With HSE06, we obtain for Pt2Mo-type MoNi$_2$ ((001) biaxial strain, ε = -3%) a lowest optical phonon at the zone centre (negative if imaginary) of 175.9 cm⁻¹.